PBEsol gives Ta5Mo2 [R-3m, no. 166] a cell volume (hexagonal axes) of 354.4 Å³, a number of atoms in the cell of 21 and a volume per atom of 16.87 Å³.

PET-MAD-S 1.6 (machine-learned potential) gives Pt3IrAl4 [R3, no. 146] a unit cell volume (hexagonal axes) of 345.1 Å³ and a number of atoms in the cell of 24.